Q: What does GW (G0W0 from HSE06) give for tetragonal AgIn2AsTe2 in I-4m2?
A: The quasiparticle weight at valence top is 0.76 and the quasiparticle weight at conduction bottom is 0.78.

Q: What does r²SCAN give for Mg8Pd2Pt in C2/m?
A: The width of hyperbolic range is 0.00 eV and the mean interband ε2 from 800 to 2500 nm is 41.

Q: What does r2SCAN+rVV10 give for a Ca3GeO(121)/AgInO2(01-12) stack?
A: The work of separation is 1.62 J/m² and the shortest distance across is 2.27 Å.

Task: estimate the r²SCAN result for monoclinic PdAu3Al in C2/m.
Answer: reflectance (450 nm) 55 %, reflectance (550 nm) 62 %, reflectance (633 nm) 69 % and reflectance (650 nm) 71 %

Q: What does HSE06 give for YZrCu2 in Amm2 (on the lattice of YZrPd2)?
A: The computed band gap is 0.0 eV.

Q: What does r2SCAN with spin–orbit coupling give for CoPdB in Fdd2?
A: The spin magnetisation is 0.21 T.

Task: estimate the r²SCAN result for Sn substituting for Al in SrGa2Al in Pnma (1 in 8).
Answer: substitution energy 0.0 eV

Task: estimate the r²SCAN result for La6MgSn2S14 in P3.
Answer: largest Pockels coefficient 1.15 pm/V, largest n3r 19.1 pm/V and largest n3r over the permittivity along the field 0.85 pm/V

Task: estimate the r2SCAN with spin–orbit coupling result for hexagonal CuRhO2 in P63/mmc (remark: The undoped crystal's own electrons and holes change the coefficient by 10 μV/K or more up to 10¹⁹ per cm³ at 900 K, and the second set's often at heavier doping and lower temperature too. Those values, of which some even have their sign reversed, hang on the gap, and on giving electrons and holes the same relaxation time. r2SCAN usually makes a gap too narrow. HSE06 gives these bands a gap of 2.25 eV).
Answer: undoped carriers of each sign (600 K) 3e+16 per cm³ and undoped carriers of each sign (900 K) 1.4e+18 per cm³

Task: estimate the HSE06 result for In on Ga's site next to N on O's site in β-Ga2O3 in C2/m (remark: In_Ga–N_O(+5) can rearrange into a lower defect; the host may rearrange around In_Ga–N_O(+5); In_Ga–N_O(+5) may not be converged).
Answer: binding energy (positive if they attract) (Fermi level at the host's own trapped hole's level) -1.51 eV

Task: estimate the r²SCAN result for monoclinic V3Zn4 in P21/m.
Answer: shear modulus 53.9 GPa, Young's modulus 140 GPa, Poisson ratio 0.30, density 7.08 g/cm³, hydrostatic bulk modulus 115 GPa and universal anisotropy index 2.5

Task: estimate the r²SCAN result for tetragonal LaTa2Ir2 in I4/mmm.
Answer: volume 21 Å³/atom

Q: What does r²SCAN give for hexagonal YHfZn6 in P-6m2?
A: The density of states within about 0.4 eV of the Fermi level is 0.396 states/eV per atom.

Q: What does HSE06 give for orthorhombic Hf2TiZr6Ag3 in Cmmm ((001) biaxial strain, ε = +1.5%)?
A: The computed band gap is 0.0 eV.

Q: What does r²SCAN give for Cs2AgTlCl6 in Fm-3m?
A: The volume is 30 Å³/atom.

Q: What does HSE06+BSE give for rhombohedral Na2ZrCl6 in R-3?
A: The binding energy of the lowest direct exciton is 1.929 eV, the energy of the lowest bright exciton is 3.384 eV and the refractive index at 589 nm with excitons is 1.932.

Task: estimate the HSE06 result for P-site N (NP) in ZB InP.
Answer: net spin moment (charge 0) 0 μB

Q: What does r²SCAN give for monoclinic Ru2Ir in C2/m?
A: The states at the Fermi level is 0.77 per eV per atom.

Q: What does r2SCAN+rVV10 give for a cubic TaN(100)/Ga2Se3(010) stack?
A: The shortest distance across is 2.59 Å and the interface dipole is -1.47 eV.

Q: What does r2SCAN with spin–orbit coupling give for tetragonal Hg3BeTe4 in I-42m (remark: The undoped crystal's own electrons and holes change the coefficient by 10 μV/K or more up to 10¹⁹ per cm³ at 600 K and up to 10¹⁹ at 900 K, and the second set's often at heavier doping and lower temperature too. Those values, of which some even have their sign reversed, hang on the gap, and on giving electrons and holes the same relaxation time. r2SCAN usually makes a gap too narrow. HSE06 gives these bands a gap of 0.60 eV)?
A: The undoped conductivity over relaxation time (a, 300 K) is 0.010 ×10¹⁸ per Ω m s, the undoped conductivity over relaxation time (a, 600 K) is 0.24 ×10¹⁸ per Ω m s, the undoped conductivity over relaxation time (a, 900 K) is 0.81 ×10¹⁸ per Ω m s, the undoped conductivity over relaxation time (c, 300 K) is 0.0076 ×10¹⁸ per Ω m s, the undoped conductivity over relaxation time (c, 600 K) is 0.19 ×10¹⁸ per Ω m s and the undoped conductivity over relaxation time (c, 900 K) is 0.65 ×10¹⁸ per Ω m s.

Task: estimate the r2SCAN+rVV10 with HSE06 band edges result for an interstitial H atom (H_i) in rhombohedral HgInAsSe in R3m.
Answer: transition level above valence band (+1/0) 0.20 eV and transition level below conduction band (+1/0) 0.00 eV

Task: estimate the r2SCAN+rVV10 result for cubic La4Te3 in I-43d.
Answer: electrons per atom (filled shells, Te 5p) 4.2 and band centre from the Fermi level (filled shells, Te 5p) -4.08 eV

Task: estimate the r²SCAN result for BaMnAgP in P4/nmm.
Answer: volume 24 Å³/atom

Task: estimate the r2SCAN+rVV10 result for Fm-3m Fe3Al(100) on Fd-3m Co3O4(100), fit 2.
Answer: shortest distance across 1.79 Å and interface dipole -1.45 eV